| Compound | Space group | Case | Functional | Remark | Result |
|---|---|---|---|---|---|
| CaY₂Zn₉ | #166 | - | r²SCAN | - | G-modulus 41.1 GPa; Young modulus 104 GPa; Poisson coefficient 0.27; ρ_calc 6.20 g/cm^3; bulk modulus under hydrostatic loading 74.1 GPa; universal anisotropic index 0.05 |
| Cs3Mg2HgCl9 | P-3m1 | - | r2SCAN+rVV10 shifted to the HSE06 gap | - | threshold energy for direct absorption of 1 per micrometer 3.73 eV; calculated E_onset − E_g 0.35 eV; threshold energy for direct absorption of 10 per micrometer 4.93 eV; α at 589 nm (direct transitions only) 0.00 per μm; ideal solar cell efficiency for a 0.5 μm thick absorber with direct absorption only 0.5 % |
| amorphous Si43Y26Zr24B7 oxide | - | - | r2SCAN+rVV10 | a learned potential made the glass | specific heat capacity in the harmonic approximation at 500 K 0.678 J g⁻¹ K⁻¹; specific heat capacity in the harmonic approximation at 600 K 0.712 J g⁻¹ K⁻¹ |
| Ca₃Ni₈Au | #160 | - | r²SCAN | - | Ca-3d N(E_F) per eV per Ca atom 0.18; Ni-3d N(E_F) per eV per Ni atom 0.83; Au-5d N(E_F) per eV per Au atom 0.067 |
| potassium tetrabromozincate (K₂ZnBr₄) | #11 | - | r2SCAN+SOC | - | spin splitting of the valence band 0.00 meV; valence-band linear Rashba/Dresselhaus spin-splitting coefficient 0.00 eV Å; energy separation of the spin-split conduction bands 0.00 meV; conduction-band spin-splitting coefficient α 0.00 eV Å |
| BaCu2As2 | P4/nmm | - | r²SCAN | - | V_zz(Ba) 1.62 ×10²¹ V/m²; Ba quadrupolar asymmetry parameter η_Q 0.00; absolute value of eQV_zz/h at the barium nucleus 9.24 MHz; position of the highest-frequency peak in the barium NQR spectrum 4.62 MHz |
| Sr4PtZr3O12 | P-1 | - | r²SCAN | - | electron effective mass m_e* at 20° to [110] 0.34 m_e; electron effective mass m_e* at 20° to [1−10] 0.37 m_e; m_e* along c 35 m_e |
| La₄Ni₃Ga | #25 | - | r²SCAN | - | calculated energy band gap 0.00 eV |
| ordered Sn₀.₅Ge₀.₅O₂ | #65 | - | WC | - | cell volume per atom 10.8 Å³/atom |
| Pb₂NpS₄ | #55 | - | r2SCAN+rVV10 | - | cell volume per atom 26.4 Å³/atom |
| MgNdNi2P2 | P-3m1 | - | r²SCAN | doubtful: it relaxed to a cell whose proportions differ from the given one's by over 8% | D(E) averaged from about 0.2 eV below to about 0.2 eV above E_F 0.457 states/eV per atom; spin polarization near E_F 1.07 %; Hill-averaged shear modulus G_H 50.84 GPa; Hill-averaged Young's modulus 130.6 GPa; elastic stiffness constant C11 238.7 GPa; elastic stiffness constant C12 100.0 GPa |
| ordered K₀.₂₅Rb₀.₇₅ClF | #38 | +1.8% shear strain between [001] and [100] | GGA-PBEsol | - | softest optical mode frequency at q = 0 (negative if unstable) 48.23 cm^-1 |
| ScNi₄B₄ | #137 | - | r²SCAN | - | position of the reflectivity dip 720 nm; reflectance at the dip 51 % |
| (Ga₀.₁₀₄Al₀.₈₉₆)₂O₃ | #12 | chemically disordered alloy | r²SCAN | - | cell volume per atom 9.5 Å³/atom |
| infinite-layer SrFeO₂ | - | - | r2SCAN+U | - | closest Fe–O contact distance 2.00 Å; closest Sr–O contact distance 2.65 Å |
| NaRuS2 | P-3m1 | - | r²SCAN | - | ρ_calc 4.403 g/cm^3; average nearest-neighbour interatomic distance 2.516 Å; cell parameter a 3.610 Å; cell length c 6.289 Å; mean distance between the ruthenium site and the 6 closest atoms 2.404 Å |